With r2SCAN + spin-orbit coupling, we obtain for RaGd<sub>2</sub>F<sub>8</sub> in C2/m a magnetic polarization J (spin only) of 0.99 T. With r2SCAN + spin-orbit coupling, we obtain for NbFeRh<sub>2</sub> in P4/mmm a magnetic polarization J (spin only) of 0.55 T. Calculations on Co4Ni7Pt in P-1 with r2SCAN + spin-orbit coupling yield a magnetic polarization J (spin only) of 1.14 T. With r2SCAN + spin-orbit coupling, we obtain for CrHfSe<sub>4</sub> in P2/m a magnetic polarization J (spin only) of 0.21 T. Calculations on InCrVF6 in P312 with r2SCAN + spin-orbit coupling yield a magnetic polarization J (spin only) of 0.47 T. Calculations on CrCoIr<sub>2</sub> in Cmcm with r2SCAN + spin-orbit coupling yield a magnetic polarization J (spin only) of 0.08 T. Calculations on C<sub>12</sub>H<sub>20</sub>MnN<sub>6</sub>O<sub>8</sub>S<sub>2</sub> in C2/m with r2SCAN + spin-orbit coupling yield a magnetic polarization J (spin only) of 0.11 T. Calculations on Fe<sub>3</sub>CoNi<sub>2</sub> in Cmmm with r2SCAN + spin-orbit coupling yield a magnetic polarization J (spin only) of 2.06 T.